First-principles data

We ran r2SCAN with HSE06 band edges on a tungsten-on-nitrogen antisite defect (WN) in Mg3N4W (Pmn2_1) (Wyckoff position 2a at (0, 0.83, 0.14), chemical potentials most favourable to the defect) (remark: further charges may be stable) and found that its defect formation enthalpy with the Fermi energy at midgap is 6.89 eV.
We ran r2SCAN on O15Pb5Ti4Zr (Cmm2) (remark: without LO-TO splitting) and found that its ω_max(Γ) is 773 1/cm.